When monoclinic K2Ag2PaSe4 (C2/m, monoclinic) is calculated with HSE06, the calculated band gap is 1.96 eV.
When tetragonal Y4ZnIn3 (P4/mmm, tetragonal) is calculated with r2SCAN, the calculated band gap is 0.00 eV.